Calculated properties

Task: estimate the DFT (r2SCAN) result for ZnPt2O6 in P-31m.
Answer: average QTAIM charge of Zn 1.45 e, average QTAIM charge of Pt 1.80 e and average QTAIM charge of O -0.84 e

Task: estimate the DFT (r2SCAN) result for LaScIn in P4/nmm.
Answer: average QTAIM charge of La 1.16 e, average QTAIM charge of Sc 1.21 e and average QTAIM charge of In -2.37 e